Calculated properties

At the r2SCAN meta-GGA level, CuPt₃O₆ [Cmmm, #65] (remark: elastically unstable) shows a 44 component of the elastic stiffness tensor in Voigt notation of -5.8 GPa, a 55 component of the elastic stiffness tensor in Voigt notation of 65.4 GPa and a 66 component of the elastic stiffness tensor in Voigt notation of 128 GPa.

At the r2SCAN+rVV10 level, C₁₂H₁₈Cl₂N₂O₂ [P1̄, #2] shows a 11 component of the elastic stiffness tensor in Voigt notation of 27.6 GPa, a 12 component of the elastic stiffness tensor in Voigt notation of 15.1 GPa, a 13 component of the elastic stiffness tensor in Voigt notation of 3.7 GPa, a 22 component of the elastic stiffness tensor in Voigt notation of 17.5 GPa, a 23 component of the elastic stiffness tensor in Voigt notation of 8.8 GPa and a 33 component of the elastic stiffness tensor in Voigt notation of 36.5 GPa.

According to r2SCAN meta-GGA, Ba₂Au₆Sn₃ [P6̄2m, #189] (remark: elastically unstable) has a 11 component of the elastic stiffness tensor in Voigt notation of 90.1 GPa, a 12 component of the elastic stiffness tensor in Voigt notation of 65.7 GPa, a 13 component of the elastic stiffness tensor in Voigt notation of 33.0 GPa, a 33 component of the elastic stiffness tensor in Voigt notation of 54.1 GPa and a 44 component of the elastic stiffness tensor in Voigt notation of -19.7 GPa.

At the r2SCAN+rVV10 level, GaIrSe₃ [P2₁/m, #11] shows a 46 component of the elastic stiffness tensor in Voigt notation of 3.3 GPa.

According to r2SCAN+rVV10, C₁₇H₃₈N₄O₃ [P1, #1] has a 24 component of the elastic stiffness tensor in Voigt notation of 0.6 GPa, a 25 component of the elastic stiffness tensor in Voigt notation of 0.1 GPa, a 26 component of the elastic stiffness tensor in Voigt notation of -2.8 GPa, a 34 component of the elastic stiffness tensor in Voigt notation of 1.6 GPa, a 35 component of the elastic stiffness tensor in Voigt notation of -4.0 GPa and a 36 component of the elastic stiffness tensor in Voigt notation of -2.3 GPa.

At the r2SCAN meta-GGA level, Eu3Rh [Pnma] shows a 44 component of the elastic stiffness tensor in Voigt notation of 8.9 GPa, a 55 component of the elastic stiffness tensor in Voigt notation of 19.3 GPa and a 66 component of the elastic stiffness tensor in Voigt notation of 18.6 GPa.

According to r2SCAN meta-GGA, Sr₅Zn₂Al [I4/mcm, #140] has a 11 component of the elastic stiffness tensor in Voigt notation of 37.6 GPa, a 12 component of the elastic stiffness tensor in Voigt notation of 17.0 GPa, a 13 component of the elastic stiffness tensor in Voigt notation of 16.9 GPa, a 33 component of the elastic stiffness tensor in Voigt notation of 36.3 GPa, a 44 component of the elastic stiffness tensor in Voigt notation of 18.3 GPa and a 66 component of the elastic stiffness tensor in Voigt notation of 14.3 GPa.

At the r2SCAN+U level, MgNi₂O₄ [Cmcm, #63] shows a 44 component of the elastic stiffness tensor in Voigt notation of 97.9 GPa, a 55 component of the elastic stiffness tensor in Voigt notation of 56.9 GPa and a 66 component of the elastic stiffness tensor in Voigt notation of 69.6 GPa.

According to r2SCAN meta-GGA, GdRu₄Sn₆ [I4̄2m, #121] has a 11 component of the elastic stiffness tensor in Voigt notation of 216 GPa, a 12 component of the elastic stiffness tensor in Voigt notation of 79.3 GPa, a 13 component of the elastic stiffness tensor in Voigt notation of 88.4 GPa, a 33 component of the elastic stiffness tensor in Voigt notation of 226 GPa, a 44 component of the elastic stiffness tensor in Voigt notation of 65.2 GPa and a 66 component of the elastic stiffness tensor in Voigt notation of 51.6 GPa.

At the r2SCAN+rVV10 level, C₈H₂₄Br₃N₄O₄Pd [C2, #5] shows a 46 component of the elastic stiffness tensor in Voigt notation of -1.0 GPa.

At the r2SCAN+rVV10 level, C14H16N2 [P21/c] shows a 44 component of the elastic stiffness tensor in Voigt notation of 6.4 GPa, a 55 component of the elastic stiffness tensor in Voigt notation of 6.6 GPa, a 66 component of the elastic stiffness tensor in Voigt notation of 10.0 GPa, a 15 component of the elastic stiffness tensor in Voigt notation of 0.5 GPa, a 25 component of the elastic stiffness tensor in Voigt notation of -0.6 GPa and a 35 component of the elastic stiffness tensor in Voigt notation of 4.0 GPa.

According to r2SCAN+U+rVV10, K₃TiCl₆ [P2₁/c, #14] has a 46 component of the elastic stiffness tensor in Voigt notation of -2.2 GPa.

According to r2SCAN meta-GGA, BaBe₂(BO₃)₂ [Fddd, #70] has a 44 component of the elastic stiffness tensor in Voigt notation of 24.3 GPa, a 55 component of the elastic stiffness tensor in Voigt notation of 54.3 GPa and a 66 component of the elastic stiffness tensor in Voigt notation of 18.5 GPa.

At the r2SCAN meta-GGA level, LaHfPt [P4/nmm, #129] shows a 11 component of the elastic stiffness tensor in Voigt notation of 147 GPa, a 12 component of the elastic stiffness tensor in Voigt notation of 61.8 GPa, a 13 component of the elastic stiffness tensor in Voigt notation of 74.7 GPa, a 33 component of the elastic stiffness tensor in Voigt notation of 153 GPa, a 44 component of the elastic stiffness tensor in Voigt notation of 14.4 GPa and a 66 component of the elastic stiffness tensor in Voigt notation of 41.5 GPa.

According to r2SCAN meta-GGA, AgPt(SO₄)₂ [C2/m, #12] has a 46 component of the elastic stiffness tensor in Voigt notation of 1.2 GPa.

At the r2SCAN meta-GGA level, Sc₂CuSi [P2₁/m, #11] shows a 46 component of the elastic stiffness tensor in Voigt notation of -1.4 GPa.